DFT-r2SCAN gives Ca3ScSn12 (No. 123) a volume-normalised absorption cross-section of a small spherical particle in water over 400–700 nm of 9.9 μm²/μm³ and a volume-normalised absorption cross-section of a small spherical particle in water over 700–1350 nm of 1.9 μm²/μm³.

DFT-r2SCAN predicts that Ca2AuGeSi2 (Fmmm) has a volume-normalised absorption cross-section of a small spherical particle in water over 400–700 nm of 10 μm²/μm³ and a volume-normalised absorption cross-section of a small spherical particle in water over 700–1350 nm of 5.8 μm²/μm³.

r2SCAN+rVV10 predicts that Ca2ScZrSb4 (No. 10) has a volume-normalised absorption cross-section of a small spherical particle in water over 400–700 nm of 17 μm²/μm³ and a volume-normalised absorption cross-section of a small spherical particle in water over 700–1350 nm of 7.6 μm²/μm³.

DFT-r2SCAN gives ZrMo5 (No. 12) a volume-normalised absorption cross-section of a small spherical particle in water over 400–700 nm of 9.7 μm²/μm³ and a volume-normalised absorption cross-section of a small spherical particle in water over 700–1350 nm of 3.7 μm²/μm³.

DFT-r2SCAN gives Y2W3Si4 (No. 14) a volume-normalised absorption cross-section of a small spherical particle in water over 400–700 nm of 13 μm²/μm³ and a volume-normalised absorption cross-section of a small spherical particle in water over 700–1350 nm of 5.1 μm²/μm³.

DFT-r2SCAN gives Ni2Ge (No. 129) a volume-normalised absorption cross-section of a small spherical particle in water over 400–700 nm of 19 μm²/μm³ and a volume-normalised absorption cross-section of a small spherical particle in water over 700–1350 nm of 4.3 μm²/μm³.

DFT-r2SCAN predicts that TaFe4Cu (F-43m) has a volume-normalised absorption cross-section of a small spherical particle in water over 400–700 nm of 13 μm²/μm³ and a volume-normalised absorption cross-section of a small spherical particle in water over 700–1350 nm of 3.8 μm²/μm³.

DFT-r2SCAN predicts that Au2AgGe (No. 225) has a volume-normalised absorption cross-section of a small spherical particle in water over 400–700 nm of 11 μm²/μm³ and a volume-normalised absorption cross-section of a small spherical particle in water over 700–1350 nm of 3.8 μm²/μm³.

r2SCAN+rVV10 gives NpSb (Fm-3m) a volume-normalised absorption cross-section of a small spherical particle in water over 400–700 nm of 12 μm²/μm³ and a volume-normalised absorption cross-section of a small spherical particle in water over 700–1350 nm of 5.6 μm²/μm³.

DFT-r2SCAN gives WCoNiRu (No. 47) a volume-normalised absorption cross-section of a small spherical particle in water over 400–700 nm of 7.7 μm²/μm³ and a volume-normalised absorption cross-section of a small spherical particle in water over 700–1350 nm of 2.4 μm²/μm³.

DFT-r2SCAN gives YPtGe2 (No. 71) a volume-normalised absorption cross-section of a small spherical particle in water over 400–700 nm of 12 μm²/μm³ and a volume-normalised absorption cross-section of a small spherical particle in water over 700–1350 nm of 6.0 μm²/μm³.

DFT-r2SCAN gives Sc5Ru4Ga (P4/mmm) a volume-normalised absorption cross-section of a small spherical particle in water over 400–700 nm of 13 μm²/μm³ and a volume-normalised absorption cross-section of a small spherical particle in water over 700–1350 nm of 9.5 μm²/μm³.